* CaCoS₂O₈ in #12: HSE06 theoretical band gap E_g 4.95 eV
* NaK₂I₃ in #139: TM formation energy -1.60 eV/atom
* ordered SrGe₀.₂₅Si₀.₇₅ in #25: r²SCAN real permittivity ε′ at 633 nm 13, ε_2 at 633 nm 7.4
* Ca₃Ce₂UN₆ in #12: r²SCAN density of states at the Fermi energy including spin-orbit interaction 0.59 per eV per atom
* V₃Cr₂Pd in #123: r²SCAN unscreened Drude plasma frequency ħω_p 3.39 eV, minimum unscreened plasma energy over polarizations 2.72 eV, ħω of the lowest plasmon 10.42 eV, α_s (opaque sample) 40 %, visible light transmittance of a 10 nm film 16 %, width of the photon-energy range with hyperbolic dispersion 0.00 eV
* MgRh3In2 in P4/mmm: r²SCAN (remark: metallic, and in good metals electrons carry most of the heat) B/G 1.97, longitudinal wave velocity 5.16 km s⁻¹, transverse acoustic velocity 2.84 km s⁻¹, average sound velocity 3.16 km s⁻¹, θ_D 375 K, minimum lattice thermal conductivity κ_min 0.95 W m-1 K-1
* FeInO₃ in #62: r2SCAN+U CBM effective mass 0.32 m₀
* In₃Ga₄AlAs₈ in #6, +1% biaxial strain in the (010) plane: r²SCAN strain energy per atom 2.058 meV atom⁻¹, half-trace of the in-plane stress tensor (compression negative) 1.368 GPa
* ScPaS3 in Cmcm: r²SCAN Pa spin moment magnitude (with SOC) 1.02 Bohr magnetons
* LuUOs₄ in #216: r²SCAN magnetization M 0.00 μB per atom
* Sc3ZrSn in P21/m: r²SCAN single-crystal elastic constant C46 6.4 GPa
* ZrPd₈ in #139: r²SCAN real permittivity ε′ at 633 nm -0.91, ε_2 at 633 nm 22
* Zn₂Sn₅As₈ in #111: r2SCAN+rVV10 ρ 5.60 g/cm3, atomisation energy per atom 3.17 eV/atom
* MgGa₂O₄ (magnesium gallate) in #160: r²SCAN powder SHG coefficient 1.11 pm/V, max. d_SHG (all polarizations parallel) 1.58 pm/V, nonlinear optical Miller delta δ_M 0.066 pm/V
* Ba₂Pt₄AgSb₃ in #115: r²SCAN CIELAB lightness 76, CIE a* -4, yellowness (b*) 9, chroma C* 10
* CaMg₂Sb₂(0001) covered by strontium fluoride (111): r2SCAN+rVV10 with HSE06 band edges band offset VBM(SrF₂) − VBM(CaMg₂Sb₂) -6.09 eV, band offset CBM(SrF₂) − CBM(CaMg₂Sb₂) 1.81 eV
* La4CoRu in P21/c: r²SCAN (remark: metallic, and in good metals electrons carry most of the heat) B/G 2.74, longitudinal wave velocity 3.23 km s⁻¹, transverse acoustic velocity 1.60 km s⁻¹, average sound velocity 1.80 km s⁻¹, θ_D 170 K, minimum lattice thermal conductivity κ_min 0.36 W m-1 K-1
* Tl₂AgCuCl₄ in #121: r2SCAN+rVV10 energy above the hull (EAH) 29 meV atom⁻¹, atomisation energy per atom 3.07 eV/atom, ρ 6.29 g/cm3, DFT+SOC formation energy -0.871 eV/atom
* L12 CrNi₃, -2% uniaxial strain along [001]: MS-PBEl magnetization M 0.55 μB per atom
* titanium nitride (100) on orthorhombic strontium zirconate (010): r2SCAN+rVV10 (remark: this method failed a lab check: work of separation) W_sep 2.31 J/m²
* nickel(100) on barium antimonate (101̄2): r2SCAN+rVV10 closest atomic contact across the interface 1.97 Å, interface dipole (ID) 0.56 eV
* LaTaAs in #129: SCAN theoretical band gap E_g 0.00 eV
* Gd₃In₅O₁₂ in #230: r2SCAN shifted to the HSE06 gap static refractive index n(0) 2.00, optical dielectric constant 3.98, index of refraction at 589 nm 2.05, Abbe number 26, optical absorption edge at 1 μm⁻¹ (direct transitions only) 3.71 eV, theoretical onset–gap separation (E_onset − E_gap) 0.32 eV
* NASICON Ti₂(PO₄)₃: r²SCAN EFG V_zz (Ti) 0.62 ×10²¹ V/m², electric field gradient asymmetry η at the titanium nucleus 0.00, absolute value of the nuclear quadrupole coupling constant of titanium 3.69 MHz, highest NQR transition frequency for Ti 0.790 MHz, EFG V_zz (P) 0.66 ×10²¹ V/m², electric field gradient asymmetry η at the phosphorus nucleus 0.04